First-principles data

crystal  space group  method  400–700 nm absorption cross section per volume of a sphere in water in the small-particle limit [μm²/μm³]  700–1350 nm absorption cross section per volume of a sphere in water in the small-particle limit [μm²/μm³]
Sr3Al2Si4  C2/m, #12  r2SCAN  15  13
TiNiCuIn  F-43m, #216  r2SCAN  11  6.2